Calculated properties

Calculations on tetragonal Al1 Cr2 Mn1 (space group P4mm, no. 99) with r2SCAN yield a mean imaginary part of the interband dielectric function from 800 to 2500 nm of 20.

Calculations on trigonal Ga2 Rh4 Sc3 (space group P-3m1, no. 164) with r2SCAN yield a mean imaginary part of the interband dielectric function from 800 to 2500 nm of 29.

With r2SCAN, we obtain for orthorhombic Al5 Ba2 Ga3 (space group Ibam, no. 72) a mean imaginary part of the interband dielectric function from 800 to 2500 nm of 29.

With r2SCAN, we obtain for MgMn2AlGe2 (space group P4mm) a mean imaginary part of the interband dielectric function from 800 to 2500 nm of 18.

With r2SCAN, we obtain for CoNi2ZnN (space group P4/mmm) a mean imaginary part of the interband dielectric function from 800 to 2500 nm of 25.

With r2SCAN, we obtain for tetragonal Al1 Hf1 Zr2 (space group P4/mmm, no. 123) a mean imaginary part of the interband dielectric function from 800 to 2500 nm of 50.

Calculations on tetragonal Fe1 Rh4 Si1 Zn2 (space group P4/mmm, no. 123) with r2SCAN yield a mean imaginary part of the interband dielectric function from 800 to 2500 nm of 26.

Calculations on tetragonal Ca1 Ir1 Si2 Tc1 (space group I-4m2, no. 119) with r2SCAN yield a mean imaginary part of the interband dielectric function from 800 to 2500 nm of 27.

Calculations on monoclinic Si1 Sn1 Y2 (space group P21/m, no. 11) with r2SCAN yield a mean imaginary part of the interband dielectric function from 800 to 2500 nm of 18.

With r2SCAN, we obtain for orthorhombic In1 Ru1 Sc1 (space group Cmcm, no. 63) a mean imaginary part of the interband dielectric function from 800 to 2500 nm of 33.

With r2SCAN, we obtain for tetragonal In6 La1 Sc1 (space group P4/mmm, no. 123) a mean imaginary part of the interband dielectric function from 800 to 2500 nm of 41.

With r2SCAN, we obtain for rhombohedral Mg1 Pd4 Ti2 Zn1 (space group R-3m, no. 166) a mean imaginary part of the interband dielectric function from 800 to 2500 nm of 31.

With r2SCAN, we obtain for tetragonal Co2 Ge2 Lu1 (space group I4/mmm, no. 139) a mean imaginary part of the interband dielectric function from 800 to 2500 nm of 34.

With r2SCAN, we obtain for hexagonal Ca2 Cu3 Ge1 (space group P63/mmc, no. 194) a mean imaginary part of the interband dielectric function from 800 to 2500 nm of 33.

Calculations on rhombohedral Ga1 Ru4 Ti3 (space group R-3m, no. 166) with r2SCAN yield a mean imaginary part of the interband dielectric function from 800 to 2500 nm of 14.

With r2SCAN, we obtain for tetragonal Ca1 Ga2 Y1 (space group P4/mmm, no. 123) a mean imaginary part of the interband dielectric function from 800 to 2500 nm of 20.